{"formula": "ThNiSn", "sg": "P63mc", "xc": "r²SCAN", "enthalpy of formation [eV atom⁻¹]": -0.70}